Calculated properties

PBEsol+DMFT at 600 K predicts that hollandite KV4O8 (double counting: following, kelvin: 600) has a magnetic-ion PDOS normalized to the total DOS at the poorer DMFT gap edge (0 when the gap is absent or determined by a wide band) of 0.0 % and an electronic heat capacity coefficient by DMFT of 114 mJ/(mol K²).
PBEsol+DMFT at 600 K predicts that quadruple perovskite NaCu3V4O12 (double counting: following, kelvin: 600) has a magnetic-ion PDOS normalized to the total DOS at the poorer DMFT gap edge (0 when the gap is absent or determined by a wide band) of 0.0 % and an electronic heat capacity coefficient by DMFT of 90 mJ/(mol K²).